DFT (r2SCAN) predicts that Co3NiIn12 (space group Amm2, #38) (pressure: 3 GPa) has a maximum first-shell bond length around cobalt of 2.884 Å and a relative volume variation of -3.465 %.